First-principles data

| Formula | Space group | System | Method | Remark | Result | measured |
|---|---|---|---|---|---|---|
| Ge24Se76 glass | - | - | r2SCAN+rVV10 | a learned potential made the glass | density 4.117 g/cm³; Young's modulus 13.678 GPa; mean coordination 2.480; mean bond length 2.376 Å; formation energy -0.136 eV/atom | - |
| zeta phase FeZn13 | - | - | DFT-r2SCAN | - | density 7.62 g/cm³ | density 7.18 g/cm³ (monoclinic) |
| hexagonal Nb2Mn3Ni | No. 194 | - | DFT-r2SCAN | - | density 7.96 g/cm³; energy above competing phases 22 meV/atom; cohesive energy 4.63 eV/atom; states at Fermi level 0.95 per eV per atom | - |
| triclinic Au2ZrTiO5 | No. 2 | - | r2SCAN+U | - | density 8.45 g/cm³; energy above competing phases 93 meV/atom | - |
| CrAs2Se6 | R3 | - | r2SCAN+rVV10 | - | density 4.870 g/cm³; mean distance to the nearest neighbour 2.363 Å; lattice constant a 6.290 Å; lattice constant c 20.17 Å; mean distance from the As site to its 4 nearest neighbours 2.361 Å | - |
| tetragonal BeAl2C2 | No. 82 | - | DFT-r2SCAN | - | density 2.76 g/cm³; cohesive energy 5.24 eV/atom | - |
| cubic LaSc3O6 | No. 206 | - | DFT-r2SCAN | - | density 4.57 g/cm³; energy above competing phases 134 meV/atom; cohesive energy 7.02 eV/atom | - |
| tetragonal Pb4HgSe2Te3 | No. 107 | - | DFT-r2SCAN | - | density 8.148 g/cm³; mean distance to the nearest neighbour 3.045 Å; lattice constant a 4.431 Å; lattice constant c 32.60 Å; mean distance from the Hg site to its 6 nearest neighbours 3.191 Å | - |
| monoclinic BaLaGaS4 | No. 11 | - | r2SCAN+rVV10 | elastically unstable | density 4.39 g/cm³ | - |
| Ni3BiS | Pmma | - | r2SCAN+rVV10 | - | density 9.44 g/cm³; cohesive energy 4.19 eV/atom; states at Fermi level 0.503 per eV per atom | - |
| 77SiO2-23CaO glass (mol%) | - | - | r2SCAN+rVV10 | a learned potential made the glass | density 2.51 g/cm³ | - |
| Zn3MnVN4 | Pmn21 | - | DFT-r2SCAN | - | density 5.54 g/cm³; energy above competing phases 76 meV/atom; cohesive energy 3.95 eV/atom; states at Fermi level 0.12 per eV per atom | - |
| NF3 | F23 | - | r2SCAN+rVV10 | - | density 1.34 g/cm³; energy above competing phases 34 meV/atom; cohesive energy 2.40 eV/atom | - |
| rhombohedral Pb5ZnS3Se3 | No. 146 | - | DFT-r2SCAN | - | density 6.115 g/cm³; mean distance to the nearest neighbour 2.678 Å; lattice constant a 8.535 Å; lattice constant c 18.52 Å; mean distance from the Pb site to its 4 nearest neighbours 2.930 Å | - |
| hexagonal Rb3Ba5Ni4Ir4O24 | No. 187 | - | DFT-r2SCAN | - | density 7.11 g/cm³; energy above competing phases 25 meV/atom; cohesive energy 4.83 eV/atom; states at Fermi level 0.35 per eV per atom | - |
| tetragonal K9Sb3H5F | No. 99 | - | r2SCAN+rVV10 | - | density 2.65 g/cm³; energy above competing phases -6 meV/atom; cohesive energy 2.34 eV/atom | - |
| orthorhombic Sr3Au8 | No. 71 | - | DFT-r2SCAN | - | density 11.64 g/cm³; energy above competing phases 27 meV/atom; cohesive energy 3.63 eV/atom; states at Fermi level 0.31 per eV per atom | - |
| rhombohedral ordered Mg0.2Hg0.8Se | No. 160 | - | DFT-r2SCAN | - | density 7.023 g/cm³; mean distance to the nearest neighbour 2.647 Å; lattice constant a 4.346 Å; lattice constant c 52.97 Å; mean distance from the Hg site to its 4 nearest neighbours 2.672 Å | - |
| tetragonal Hf4Zr8Ag3Au | No. 139 | - | DFT-r2SCAN | - | density 9.564 g/cm³; mean distance to the nearest neighbour 3.044 Å; lattice constant a 6.394 Å; lattice constant c 16.69 Å; mean distance from Ag to its 12 nearest neighbours 3.081 Å; mean distance from Au to its 12 nearest neighbours 3.075 Å | - |
| monoclinic ZrS3 | No. 11 | - | vdW-DF3-opt2 | - | density 3.78 g/cm³; energy above competing phases -107 meV/atom | density 3.66 g/cm³ (monoclinic, 298 K) |
| orthorhombic RuOs2 | No. 63 | - | DFT-r2SCAN | - | density 19.26 g/cm³; energy above competing phases -2 meV/atom; cohesive energy 7.52 eV/atom; states at Fermi level 0.64 per eV per atom | - |
| trigonal TaSiO4 | No. 143 | - | DFT-r2SCAN | - | density 5.37 g/cm³; energy above competing phases 64 meV/atom; cohesive energy 6.91 eV/atom | - |
| amorphous Fe72B17Zr11 | - | - | DFT-r2SCAN | a learned potential made the glass | density 7.252 g/cm³; formation energy 0.001 eV/atom | - |
| 50Y2O3-34Ta2O5-16Al2O3 glass (mol%) | - | - | r2SCAN+rVV10 | a learned potential made the glass | density 6.203 g/cm³; Young's modulus 111.360 GPa; mean coordination of the cations 6.033; mean bond length 2.148 Å; formation energy -3.487 eV/atom | - |
| tetragonal Y8Ge5As | No. 82 | - | DFT-r2SCAN | - | density 5.56 g/cm³; energy above competing phases 28 meV/atom; cohesive energy 5.04 eV/atom; states at Fermi level 0.78 per eV per atom | - |
| monoclinic K3TiMn2P3S | No. 8 | - | r2SCAN+rVV10 | - | density 2.71 g/cm³; energy above competing phases 167 meV/atom; cohesive energy 3.65 eV/atom | - |
| monoclinic Li4Fe3Cr3Sb2O16 | No. 8 | - | DFT-r2SCAN | - | density 4.92 g/cm³; energy above competing phases 18 meV/atom; cohesive energy 4.91 eV/atom | - |
| tetragonal WNi4Ag3 | No. 139 | - | DFT-r2SCAN | - | density 11.36 g/cm³; mean distance to the nearest neighbour 2.593 Å; lattice constant a 3.915 Å; lattice constant c 14.16 Å; mean distance from the Ni site to its 12 nearest neighbours 2.683 Å | - |
| tetragonal RhAl8 | No. 139 | - | DFT-r2SCAN | - | density 3.85 g/cm³; energy above competing phases 89 meV/atom; cohesive energy 4.02 eV/atom; states at Fermi level 0.50 per eV per atom | - |
| YScO2(O2) | P-1 | no spin | DFT-r2SCAN | - | density 4.70 g/cm³; cohesive energy 6.42 eV/atom | - |
| ZrTiO3 | R-3m | - | r2SCAN+U | - | density 5.43 g/cm³; energy above competing phases 169 meV/atom; states at Fermi level 0.10 per eV per atom | - |
| Sr2SnO3 | P21/c | - | DFT-r2SCAN | - | density 5.30 g/cm³; energy above competing phases 79 meV/atom; cohesive energy 5.00 eV/atom | - |